Computed values

crystal; space group; system; functional; remark; result
monoclinic Be₂Ge₂AsP₃; No. 5; -; r2SCAN meta-GGA; -; "powder SHG coefficient 29.3 pm/V; maximum second-order NLO coefficient d for co-polarized fundamental and SH waves 44.2 pm/V; Miller δ 0.041 pm/V"
orthorhombic Pt₅Cu₂Sn; No. 55; -; r2SCAN meta-GGA; -; "5d-projected local density of states at the Fermi level per eV per platinum atom 0.61; 3d-projected local density of states at the Fermi level per eV per copper atom 0.33; 5s-projected local density of states at the Fermi level per eV per tin atom 0.094; 5p-projected local density of states at the Fermi level per eV per tin atom 0.41"
Zn2SO; Pm; -; PBEsol+D3; -; electron band mass 0.17 mₑ
tetragonal PrNi₂Ge₂(101); No. 139; terminated by a half layer of Pr, with Ni beneath; r2SCAN meta-GGA; -; Δz of surface Pr (positive away from the slab center) -0.27 Å
KHfS2F; P21/m; Pm on K's site, in the growth that favours it most; r2SCAN with HSE06 band edges; further charges may be stable; E_f(q = +2, E_F = E_VBM) -3.06 eV
BaCaSe2; P4/mmm; -; RPA@r2SCAN; -; BaSe–CaSe mixing energy (Fm3̄m endmembers as reference) 109.1 meV/atom
trigonal Sr₂H₃I(0001); No. 164; -; r2SCAN meta-GGA; may be polar; surface energy per unit area 1.1 J m⁻²
monoclinic La₄AgTe₂Se; No. 10; -; r2SCAN+rVV10; metallic, and in good metals electrons carry most of the heat; "B/G 2.42; longitudinal elastic wave velocity (v_l) 3.76 km/s; sound velocity v_T (shear mode) 1.94 km/s; Debye velocity 2.17 km/s; Debye temperature T_D 205 K; glass limit of κ_lat 0.43 W/(m K)"
tetragonal LaSbOTe₂; No. 129; -; r2SCAN+rVV10; -; "CIELAB lightness L* 76; colour parameter a* 0.00; CIELAB b* 10; metric chroma C*_ab 10"
orthorhombic BaO₃(100); No. 41; O-terminated, with BaO beneath; r2SCAN meta-GGA; -; surface energy per unit area 0.4 J m⁻²
tetragonal BaSr₂CaAu; No. 123; -; r2SCAN meta-GGA; -; "shortest Ca–Au bond length 2.96 Å; shortest Sr–Au bond length 3.12 Å; shortest Ba–Sr bond length 4.30 Å"
hexagonal HfZr₅Ga₃; No. 193; -; r2SCAN meta-GGA; -; "real permittivity ε′ at 633 nm 6.2; imaginary part of the dielectric function at 633 nm 20"
tetragonal HgBeTe₂; No. 122; hydrogen interstitial; the study of a defect (r2SCAN, against HSE06's band edges); -; energy of formation of the defect with the Fermi energy at the gap centre, in the growth limit that favours it 1.96 eV
monoclinic CuTcCl₆; No. 12; -; r2SCAN+U+rVV10; -; "site-averaged Cu spin moment (incl. induced contributions) 1 Bohr magnetons; site-averaged Tc spin moment (incl. induced contributions) 3 Bohr magnetons"
trigonal Sc₃Co₄Pd₂In₃; No. 164; double counting: fixed, bands: r2scan, kelvin: 600; r2SCAN+DMFT at 600 K with a fixed double counting; -; percentage of magnetic-ion-derived states at the poorer edge of the DMFT gap E_g, reported as 0 if E_g is zero or set by a wide band 0.00 %
hexagonal Au₃Ag₃Sn₂; No. 187; -; AM05; -; N(E) within ~0.2 eV of E_F 0.268 states/eV per atom
monoclinic Nb₄MnRu₅; No. 12; -; r2SCAN meta-GGA; -; "average QTAIM atomic volume of Nb 13.1 Å^3; average QTAIM atomic volume of Mn 12.7 Å^3; average QTAIM atomic volume of Ru 17.8 Å^3"
WSiO5; C2/c; electrons; HSE06 + SOC; -; "600 K Seebeck coefficient when doped to 1e+18 carriers per cubic centimeter -718 uV/K; 600 K Seebeck coefficient when doped to 1e+19 carriers per cubic centimeter -520 uV/K; 600 K Seebeck coefficient when doped to 1e+20 carriers per cubic centimeter -324 uV/K; 600 K Seebeck coefficient when doped to 1e+21 carriers per cubic centimeter -139 uV/K"
Sr2ZnGa5; Cmcm; -; r2SCAN meta-GGA; -; "electron occupation of the 3d subshell per zinc atom 10; occupied Zn 3d band centre relative to E_F -7.41 eV; electron occupation of the 4s subshell per gallium atom 1.2; occupied Ga 4s band centre relative to E_F -6.22 eV; electron occupation of the 4p subshell per gallium atom 2.4; occupied Ga 4p band centre relative to E_F -2.72 eV"
hexagonal Ba₂ZnGe₃; No. 194; -; r2SCAN meta-GGA; -; "mean atoms-in-molecules (AIM) charge on Ba 1.24 e; mean atoms-in-molecules (AIM) charge on Zn -0.08 e; mean atoms-in-molecules (AIM) charge on Ge -0.80 e"
monoclinic C₄H₂₀MnN₄Te₂; No. 15; -; r2SCAN+rVV10; -; splitting between the top valence band and the next same-spin band 0.22 eV
tetragonal LaY₄Al₅; No. 123; -; r2SCAN meta-GGA; -; "electron occupation of the 5d subshell per lanthanum atom 2.3; occupied La 5d band centre relative to E_F -1.96 eV; electron occupation of the 4f subshell per lanthanum atom 0.2; occupied La 4f band centre relative to E_F -1.11 eV; electron occupation of the 4d subshell per yttrium atom 2.2; occupied Y 4d band centre relative to E_F -2.14 eV"
orthorhombic CSe₂; No. 64; at 3 gigapascals; HSE06+D3; doubtful: two programs disagree under rVV10; softest optical mode frequency at q = 0 (negative if unstable) 42.71 cm^-1
ScMo3; Fm-3m; (331) surface; r2SCAN meta-GGA; -; workfunction 3.9 eV
monoclinic K₂UNp₂S₆; No. 12; -; r2SCAN+rVV10; -; "shortest U–S bond length 2.70 Å; shortest Np–S bond length 2.79 Å; shortest K–S bond length 3.21 Å"
monoclinic Rb₃Ca₂PaS₆; No. 12; -; r2SCAN+rVV10 shifted to the HSE06 gap; -; "E_onset (direct absorption, α = 1/μm) 3.57 eV; calculated optical absorption onset relative to E_g 0.04 eV; E_onset (direct absorption, α = 10/μm) 3.86 eV; optical absorption coefficient for vertical transitions at a wavelength of 589 nm 0.00 per μm; theoretical maximum power conversion efficiency of a 0.5 μm thick solar cell from direct absorption 0.7 %"
orthorhombic Cs(NH₃)NH₂; No. 62; -; r2SCAN meta-GGA; elastically unstable; "elastic modulus c44 8.7 GPa; elastic modulus c55 1.9 GPa; elastic modulus c66 -0.5 GPa"
Pt2AuSi4; R-3m; -; r2SCAN meta-GGA; -; DOS(E_F) (with SOC) 0.23 per eV per atom
A15 Ta₃Au; No. 223; (111) biaxial strain, ε_∥ = -3%, ε_⊥ = 0; OFR2; -; N(E) within ~0.2 eV of E_F 1.377 states/eV per atom
tetragonal La₂Zn₄InGa₃; No. 115; -; r2SCAN meta-GGA; -; "5d-projected local density of states at the Fermi level per eV per lanthanum atom 0.51; 4f-projected local density of states at the Fermi level per eV per lanthanum atom 0.086; 3d-projected local density of states at the Fermi level per eV per zinc atom 0.011; 5s-projected local density of states at the Fermi level per eV per indium atom 0.038; 5p-projected local density of states at the Fermi level per eV per indium atom 0.25; 4s-projected local density of states at the Fermi level per eV per gallium atom 0.027"
tetragonal ordered In₀.₅Al₀.₅P; No. 122; free carriers (electrons); r2SCAN + SOC; -; "300 K Seebeck coefficient when doped to 1e+18 carriers per cubic centimeter -398 uV/K; 300 K Seebeck coefficient when doped to 1e+19 carriers per cubic centimeter -212 uV/K; 300 K Seebeck coefficient when doped to 1e+20 carriers per cubic centimeter -106 uV/K; 300 K Seebeck coefficient when doped to 1e+21 carriers per cubic centimeter -38 uV/K"
tetragonal Ti₃InAl₂(110); No. 123; film thickness 8.1 Å; DFT-LDA; doubtful: it includes the strain energy of another functional's geometry; surface energy per unit area 1.8 J m⁻²